Simulation summary

compound & space group & method & splitting between the top valence band and the next same-spin band [eV] \\
\hline
PaBr2Cl2 & Cmmm & r2SCAN+rVV10 & 2.49 \\